Calculated properties

Formula & Space group & Functional & Result \\
\hline
Ir1 Se1 Si1 & P2$_1$/c, no. 14 & r²SCAN+rVV10 & total magnetic moment 0.00 μB per formula unit \\
Hf1 Zn3 & Pm$\bar{3}$m, no. 221 & r²SCAN & total spin moment per formula unit 0.00 μB \\
Co2 Li1 Ni8 & C2/m, no. 12 & r²SCAN & total magnetic moment per formula unit 9.13 μB \\
B4 Eu2 Rh5 & Fmmm, no. 69 & r²SCAN & magnetic moment 13.34 μB per formula unit \\